Calculated properties

According to r2SCAN+rVV10, In2Ba3As4 (C2/m, #12) has a b-axis hole effective mass of 0.18 m_e, a hole effective mass at 9° from the a axis of 0.59 m_e and a mh* (9° from c*) of 3.7 m_e. According to r2SCAN+rVV10, PaBi3Na3Se8 (R-3m, #166) has an in-plane (ab) hole effective mass of 34 m_e. At the r2SCAN+rVV10 level, AcCs3Sb2O6 (P-3m1, #164) shows an in-plane (ab) hole effective mass of 2.1 m_e and a mh* along c of 1.1 m_e. At the r2SCAN+rVV10 level, LiN3O4·2H2O (C2/c) shows a hole effective mass mh* at 4° from [001] of 7.6 m_e, a b-axis hole effective mass of 21 m_e and a mh at 4° to the (100) plane normal of 24 m_e. According to r2SCAN+rVV10, Bi2CrSe4Cl (C2/m) has a m*h (12° off [101]) of 0.42 m_e, a b-axis hole effective mass of 0.65 m_e and a m*h (8° off [10−1]) of 1.7 m_e. According to r2SCAN+U+rVV10, TlCaTiBr6 (C2/c) has a m*h (13° off [10−1]) of 2.4 m_e, a m*h (21° off [101]) of 7.6 m_e and a b-axis hole effective mass of 10 m_e. According to r²SCAN, La2BaF8 (C2/m, #12) has a hole effective mass mh* at 12° from [001] of 1.3 m_e and a mh at 12° to the (100) plane normal of 8.1 m_e. At the r2SCAN+rVV10 level, C19H17NS (P-1, #2) shows a mh* (13° from b) of 13 m_e, a m*h (23° off [011]) of 26 m_e and a mh at 13° to the (100) plane normal of 37 m_e. According to r2SCAN+rVV10, Se2S (C2, #5) has a hole effective mass mh* at 15° from [001] of 0.32 m_e, a mh at 15° to the (100) plane normal of 0.73 m_e and a b-axis hole effective mass of 0.96 m_e. At the r2SCAN+U level, Ni3TeO6 (R3) shows an in-plane (ab) hole effective mass of 5.0 m_e and a mh* along c of 15 m_e. At the r²SCAN level, NpPmO4 (P4/mbm, #127) shows an in-plane (ab) hole effective mass of 5.2 m_e and a mh* along c of 2.7 m_e. At the r2SCAN+rVV10 level, CrCu2Se4 (I-42m, #121) shows an in-plane (ab) hole effective mass of 0.53 m_e and a mh* along c of 45 m_e. At the r2SCAN+U level, FeBa2TlO5 (Cmc21, #36) shows an effective hole mass parallel to a of 8.9 m_e and a mh* along c of 10 m_e. At the r²SCAN level, TiHo4O4Se4 (C2/m, #12) shows a b-axis hole effective mass of 0.24 m_e, an effective hole mass parallel to a of 1.4 m_e and a hole effective mass perpendicular to the ab plane of 10 m_e. According to r2SCAN+U, iron orthogermanate (I41/a, #88) has a mh* along c of 36 m_e. According to r2SCAN+rVV10, C12H14Br2N2O4Zn (P-1, #2) has a b-axis hole effective mass of 3.9 m_e. According to r2SCAN+rVV10, AuLiI4 (P21/c, #14) has a mh* (16° from c*) of 1.2 m_e, a b-axis hole effective mass of 1.7 m_e and a hole effective mass at 16° from the a axis of 5.3 m_e. At the r²SCAN level, PuAlSrO6 (P-31c, #163) shows an in-plane (ab) hole effective mass of 4.3 m_e and a mh* along c of 1.9 m_e. According to r²SCAN, AgAl2O6As (C2/c, #15) has a m*h (10° off [101]) of 12 m_e, a b-axis hole effective mass of 17 m_e and a m*h (14° off [10−1]) of 20 m_e. At the r²SCAN level, Mo2EuTlO8 (Pbcn, #60) shows an effective hole mass parallel to a of 2.6 m_e and a mh* along c of 4.5 m_e. According to r2SCAN+rVV10, C11H10N2O2S2 (P-1) has a hole effective mass at 16° from the a axis of 3.6 m_e and a m*h (11° off [01−1]) of 13 m_e. According to r2SCAN+rVV10, C8H4O6U (C2/c) has a b-axis hole effective mass of 1.0 m_e, an effective hole mass parallel to a of 2.0 m_e and a hole effective mass perpendicular to the ab plane of 26 m_e. At the r2SCAN+rVV10 level, C2H6N10 (P-1, #2) shows an effective hole mass parallel to a of 3.7 m_e. According to r2SCAN+U, CsMoS2O8 (P-3, #147) has an in-plane (ab) hole effective mass of 12 m_e.